Simulation summary

- rhombohedral BaRuF₆ [No. 166]: r²SCAN shifted to the HSE06 gap computed absorption edge offset above Eg 0.08 eV, threshold energy for direct absorption of 10 per micrometer 6.00 eV, direct absorption coefficient at 589 nm 0.00 per μm, ideal PCE at 0.5 μm absorber thickness (direct transitions only) 2.6 %